tetragonal Mn3Ag2 (space group I4/mmm)
functional: optB86b-vdW
remark: doubtful
density of states N(E) averaged over approximately E_F ± 0.2 eV: 0.905 states/eV per atom
electron spin polarization in an energy window around E_F: -10.83 %
maximum site-projected spin moment: 2.852 μB

rhombohedral CaLaNS (space group R3m), hole transport
functional: r²SCAN with spin–orbit coupling
thermopower at 900 K for a doping level of 1e+18 cm⁻³: 882 uV/K
thermopower at 900 K for a doping level of 1e+19 cm⁻³: 683 uV/K
thermopower at 900 K for a doping level of 1e+20 cm⁻³: 485 uV/K
thermopower at 900 K for a doping level of 1e+21 cm⁻³: 288 uV/K

triclinic GaV2O5 (space group P-1)
functional: r²SCAN+U
DOS effective mass m_d* of the conduction band: 2.5 mₑ
N_c at 300 K: 9.9e+19 cm^-3
energy separation to the next conduction band of the same spin: 0.22 eV
hole effective mass: 22 mₑ
hole DOS mass m_dh: 8.9 mₑ
VB effective density of states at 300 K: 6.7e+20 cm^-3

cubic Laves phase LaAl2 (space group Fd-3m), (100) surface, ending in half a plane of La over 2 Al
functional: r2SCAN
isotropic part of the surface stress tensor (positive for tension): 0.8 N/m

AgCd2PuO6 (space group R3)
functional: r²SCAN+U
ΔH_f: -1.55 eV atom⁻¹

CoRh4CuGa2 (space group P4/mmm)
functional: r2SCAN
interband part of Im ε(ω) at a photon energy of 0.5 eV: 40
interband part of Im ε(ω) at a photon energy of 0.75 eV: 30
interband part of Im ε(ω) at a photon energy of 1 eV: 28
interband part of Im ε(ω) at a photon energy of 1.25 eV: 29
interband part of Im ε(ω) at a photon energy of 1.5 eV: 31
interband part of Im ε(ω) at a photon energy of 2 eV: 25

monoclinic Rb2NpI4Cl2 (space group C2/m)
functional: r²SCAN+U
net magnetization: 0.00 Bohr magnetons per atom

orthorhombic PNF2 (space group Cmc21), N vacancy
functional: HSE06
(+1/0) charge transition level above the VBM: 3.35 eV
(+1/0) charge transition level below the CBM: 4.31 eV
(0/−1) charge transition level above the VBM: 3.83 eV
(0/−1) charge transition level below the CBM: 3.83 eV

orthorhombic LaHfRh2 (space group Cmcm)
functional: r2SCAN
average Bader volume per La atom: 22.4 Å^3
average Bader volume per Hf atom: 13.3 Å^3
average Bader volume per Rh atom: 23.3 Å^3

triclinic Nd2Co(SO4)2(TeO3)2 (space group P-1)
functional: r²SCAN+U
Curie–Weiss temperature excluding 4f moments: -3.2 K

tetragonal Ti5IrGa2 (space group I4/mmm), (100) facet, film thickness 6.8 Å
functional: HSE06
remark: doubtful: it includes the strain energy of another functional's geometry
specific surface energy: 1.98 J m-2

cubic AuCu4In (space group F-43m)
functional: HSE06
bulk elastic modulus: 111 GPa